Simulation summary

a-O66.67Ti33.33, sulfur at the titanium position, mean across sites by HSE06 (remark: this method missed its lab check; a learned potential made the glass) -> vertical (Franck–Condon) 0 → +1 transition level above the VBM 0.26 eV, vertical charge transition level below the CBM, charge 0 to +1 3.98 eV
Tl2Cu3Br8 (space group C2/m) by HSE06 -> theoretical minimum direct energy gap 0.79 eV